Computed values

crystal  space group  case  method  remark  result
Mg₃HgS₂SeTe  Cm, no. 8  -  HISS  doubtful  hole mass (harmonic mean over directions) 0.636 m_e
K₃SH  Pm3̄m, no. 221  -  DFT (PBEsol)  -  hole mass (harmonic mean over directions) 1.210 m_e; shear modulus (Hill average) 13.98 GPa; Young's modulus (Hill average) 33.68 GPa; elastic constant C11 47.82 GPa; elastic constant C12 4.61 GPa
ZnCdGa4O8  C2/m  -  r²SCAN+D4  doubtful  hole mass (harmonic mean over directions) 1.596 m_e
NaLaTi₂O₆ (sodium lanthanum titanate)  P4/mmm, no. 123  -  DFT-LDA  doubtful  hole mass (harmonic mean over directions) 1.183 m_e
Pb4CdSe2Te3  R3m  -  DFT (PBEsol)  -  hole mass (harmonic mean over directions) 0.212 m_e
RbLaTl₂Br₆  R3, no. 146  -  r2SCAN meta-GGA  -  hole mass (harmonic mean over directions) 1.425 m_e
SrCaO₄  C2, no. 5  -  vdW-DF2  -  hole mass (harmonic mean over directions) 1.656 m_e
MgMnCu4Si2S8  Pm  -  r2SCAN meta-GGA  -  hole mass (harmonic mean over directions) 0.792 m_e; highest zone-centre vibration of the computed cell 514.3 cm⁻¹; largest spin moment on one atom 4.325 μB; energy of mixing from MgCu2SiS4 and MnCu2SiS4 in the Pmn21 structure 0.076 meV/atom
HgMg2Se2Te  P3m1  -  DFT (PBEsol)  -  hole mass (harmonic mean over directions) 0.147 m_e
C8H6N2O2Se4  P-1  at 1.5 GPa  rVV10  doubtful: the gap is so narrow that the bands may be inverted  hole mass (harmonic mean over directions) 0.258 m_e
SrCdC2N4  R-3m  1 + 1 superlattice  MGGAC  doubtful  hole mass (harmonic mean over directions) 0.973 m_e
Na₆In₂As₃P  Cm, no. 8  -  DFT (PBEsol)  -  hole mass (harmonic mean over directions) 0.185 m_e
Cu₂CdSnS₂TeSe  P1, no. 1  -  HSE06 hybrid DFT  -  hole mass (harmonic mean over directions) 0.295 m_e; energy of mixing from Cu2CdSnS2Se2 and Cu2CdSnS2Te2 in the C2 structure 5.511 meV/atom
Rb2KInI3Br  Pm  -  mTASK  doubtful  hole mass (harmonic mean over directions) 2.183 m_e
CsRb₃S₂  P4̄m2, no. 115  -  DFT-LDA  -  hole mass (harmonic mean over directions) 1.858 m_e
Ge₄S₂SeTe  Cm, no. 8  -  DFT (PBEsol)  doubtful: the gap is so narrow that the bands may be inverted  hole mass (harmonic mean over directions) 0.415 m_e